Q: What does r2SCAN give for copper metasilicate (Pmn2₁) (remark: doubtful: it relaxed to a cell whose proportions differ from the given one's by over 8%)?
A: The unit cell volume (10 atoms) is 123.0 Å³.

Task: estimate the BLYP result for ZnCr2Se4 (Fd-3m).
Answer: unit cell volume (Z = 8) 1260 Å³

Q: What does LDA give for InGa2AlAs4 (Cm)?
A: The unit cell volume is 381.1 Å³, the number of formula units Z is 2 and the volume per atom is 23.82 Å³.

Task: estimate the Stillinger-Weber (force field) result for Hg₃CdS₄ (P4̄3m).
Answer: volume of the unit cell 200.4 Å³, number of formula units Z 1 and volume per atom 25.06 Å³